Calculated properties

We ran r²SCAN on Na2LiCa6N3Se3 in C2/m (+1.5% biaxial strain in the (100) plane) and found that its longest distance from Na to its first shell of neighbours is 2.332 Å and its strain normal to the (100) plane is -0.794 %.